[DFT (r2SCAN)] Ca3AgAl3Ge2 (space group P-62m): Ge quadrupolar coupling constant C_Q (absolute value) = 60.4 MHz, highest Ge NQR frequency = 10.1 MHz
[r²SCAN+rVV10] Cd(0001)–Si-terminated La2SiO5(010) interface (remark: this method failed a lab check: a work of adhesion's change between two substrates): ideal work of separation (W_sep) = 0.52 J m⁻², work of adhesion (limited to the metal's work of cohesion) = 0.52 J m⁻², contact angle = 83 °
[hybrid DFT (HSE06)] yttrium scandium aluminum nitride (YSc2AlN4) (space group R-3m), at 6 gigapascals: theoretical direct gap E_g,dir = 2.299 eV
[r²SCAN+rVV10 with HSE06 band edges] Cs2SnN6H12 (space group P-3), Sn-site Eu (remark: further charges may be stable): unpaired electron number in the q = 0 state = 5, unpaired electron number in the q = -1 state = 6, unpaired electron number in the q = -2 state = 7
[r²SCAN+rVV10] K6Si2OS6 (space group P21/c): average partial charge on potassium by Bader partitioning = 0.82 e, average partial charge on silicon by Bader partitioning = 2.88 e, average partial charge on oxygen by Bader partitioning = -1.73 e, average partial charge on sulfur by Bader partitioning = -1.49 e
[DFT (r2SCAN)] magnesium nickel germanide (MgNiGe) (space group I4/mmm): wavelength of the dip in R(λ) = 400 nm, reflectance at the local minimum of the reflection spectrum = 35 %
[mBEEF] francium lutetium telluride (FrLuTe2) (space group P63/mmc): average volume per atom = 39.6 Å3/atom
[DFT (r2SCAN)] Sc2NiAuC (space group P4/mmm): DOS at the Fermi level = 0.63 per eV per atom
[DFT (r2SCAN)] K2CeO3 (space group C2/m): m_e* along a = 37 m₀, effective mass of electrons along the crystallographic b axis = 37 m₀
[DFT (r2SCAN)] V8Mg2Li5NaB18F2 (space group P3m1): ΔE vs. competing phases = 27 meV/atom, DOS at E_F = 0.32 per eV per atom
[r²SCAN+rVV10] sodium gallium antimonide (Na2Ga3Sb3) (space group Pnma): B/G = 1.54, longitudinal elastic wave velocity (v_l) = 3.74 km/s, speed of sound (transverse waves) = 2.20 km/s, average speed of sound = 2.44 km/s, Debye characteristic temperature = 246 K, κ_ph,min = 0.52 W/m-K
[r²SCAN with HSE06 band edges] Ba3BO3P (space group P63/mmc), B vacancy defect (remark: further charges may be stable): ZPL position for electron capture by a center of charge -2 = 1.25 eV, relaxation energy for electron capture in charge state -2 = 0.63 eV, ⟨ħω⟩ (e⁻ capture, initial q = -2) = 37 meV, lower-bound estimate of the Huang–Rhys parameter S for electron trapping in charge state -2 = 16.8, classical electron capture barrier for charge state -2 = 0.15 eV, peak photon energy emitted if electron capture by the -2 charge state is radiative = 0.62 eV
[r²SCAN with HSE06 band edges] rubidium sodium thulium fluoride (RbNa2TmF6) (space group R3), Na-site Ho, at (0, 0, 0.22) on Wyckoff site 3a, growth optimized to form this defect: E_f(q = +2, E_F = E_VBM) = -12.02 eV, E_f(q = +1, E_F = E_VBM) = -5.04 eV, E_f(q = 0, E_F = E_VBM) = 1.86 eV, E_f(q = -1, E_F = E_VBM) = 10.33 eV, E_f(q = -2, E_F = E_VBM) = 19.59 eV
[DFT (r2SCAN)] Sr-Zn-Sn compound SrZn4Sn3 (space group P4/mmm): optical reflectivity R at 450 nm = 63 %, optical reflectivity R at 550 nm = 56 %, optical reflectivity R at 633 nm = 54 %, optical reflectivity R at 650 nm = 55 %
[DFT (r2SCAN)] erbium nickel phosphide (Er2Ni12P7) (space group P-6): ε_2^inter(3 eV) = 11, ε_2^inter(5 eV) = 7.1
[DFT (r2SCAN)] Ta2SbO6F3 (space group C2): crystallographic density D_x = 6.15 g cm⁻³, ΔE vs. competing phases = 23 meV/atom, cohesive energy = 5.94 eV/atom